First-principles data

Rb2LiNbS4 (Fddd), start: HSE06 by G0W0@HSE06 -> least direct gap by G0W0 from HSE06 4.41 eV, excess of the least direct gap over the band gap by G0W0 from HSE06 0.00 eV
Ba4SbCl5 (Immm) by G0W0@HSE06 -> least direct gap by G0W0 from HSE06 2.84 eV, excess of the least direct gap over the band gap by G0W0 from HSE06 0.02 eV